Simulation summary

crystal	symmetry	case	theory	remark	result
Heusler InAg2Ce	-	-	r2SCAN	-	⟨V_Bader⟩(Ce) 20.9 Å^3; ⟨V_Bader⟩(Ag) 22.9 Å^3; ⟨V_Bader⟩(In) 24.1 Å^3
Co4Ga3Al	P4/mmm	-	r2SCAN	-	dν/dP of the highest-wavenumber mode 3.4 cm-1/GPa; mode gamma of the highest-energy phonon 1.65; min. Grüneisen γ (modes ≥ 50 cm-1) 1.6; bulk modulus of elasticity 185 GPa
Au4HfCa	P4/mmm	-	r2SCAN	-	C_abs/V of a small sphere in water (400–700 nm) 18 μm²/μm³; C_abs/V of a small sphere in water (700–1350 nm) 6.0 μm²/μm³
Ba2HoCu4O8	Cmmm	-	r2SCAN	-	D(EF) 0.15 per eV per atom
SnCo3Mg2	R-3m	-	r2SCAN	-	interband part of Im ε(ω) at a photon energy of 0.5 eV 38; interband part of Im ε(ω) at a photon energy of 0.75 eV 42; interband part of Im ε(ω) at a photon energy of 1 eV 41; interband part of Im ε(ω) at a photon energy of 1.25 eV 33; interband part of Im ε(ω) at a photon energy of 1.5 eV 25; interband part of Im ε(ω) at a photon energy of 2 eV 19
Zr2Se3	C2/m	-	r2SCAN	metallic, and in good metals electrons carry most of the heat	K/μ 1.68; longitudinal sound velocity 4.61 km s⁻¹; shear wave velocity 2.65 km s⁻¹; average elastic wave velocity vm 2.95 km s⁻¹; ΘD 307 K; minimum lattice thermal conductivity κ_min 0.68 W/m·K
AlCdAgTe3	Cm	hydrogen in an interstitial position	r2SCAN+rVV10 with HSE06 band edges	-	trap level Et − Ev (+1/-1) 0.43 eV; trap depth Ec − Et (+1/-1) 0.90 eV
LiBa2B5O10	P21/m	-	r2SCAN	-	constant-volume specific heat (Cv, 298 K) 0.523 J/(g K)
Bi4RhLa2	P-4m2	-	r2SCAN+rVV10	-	bismuth 6s band centre (filled states only, Fermi level at zero) -10.66 eV; number of 6p electrons per bismuth atom in filled states 3.3; bismuth 6p band centre (filled states only, Fermi level at zero) -2.24 eV
AuRb2Br3Cl	Amm2	-	r2SCAN	-	lowest Γ-point phonon frequency excluding acoustic modes (imaginary reported as negative) 53.65 1/cm
hexagonal BN (0001)/body-centered cubic W (111) interface	-	-	r2SCAN+rVV10	an idealized interface; this method failed its lab check	frozen-ion inverse interfacial capacitance -6.3 m²/F; clamped-ion EOT penalty -2.2 Å
GaNbY	P4/nmm	-	r2SCAN	-	Ga-site Vzz -1.79 ×10²¹ V/m²; gallium electric field gradient (EFG) asymmetry parameter 0.00; unsigned quadrupole coupling constant (QCC) of Ga 7.41 MHz; highest Ga NQR frequency 3.70 MHz